Calculated properties

With r²SCAN, we obtain for MoPtAl2 in P4/mmm (-3% biaxial strain in the (001) plane, other dimensions held) a lowest optical phonon at the zone centre (negative if imaginary) of 132.5 cm⁻¹.

With GGA-PBEsol, we obtain for PbInAsSe in R3m, rhombohedral a lowest optical phonon at the zone centre (negative if imaginary) of 14.86 cm⁻¹.